First-principles data

The (101) surface of Ti3Cu4 (I4/mmm) (ending in half a plane of Ti over Cu and Ti) was studied in DFT (r2SCAN), where its work function equals 3.68 eV.